Calculated properties

Crystal & Space group & Method & Result \\
\hline
CuCd3Cl8 (copper cadmium chloride) & C2/m & r2SCAN+rVV10 & energy above hull 30 meV/atom; cohesive energy 2.79 eV/atom; density 4.00 g/cm³ \\
LiPbAuS2 (lithium lead gold sulfide) & P2/c & r2SCAN meta-GGA & energy above hull 54 meV/atom; cohesive energy 3.45 eV/atom; density 7.01 g/cm³; formation energy with spin-orbit coupling -0.653 eV/atom \\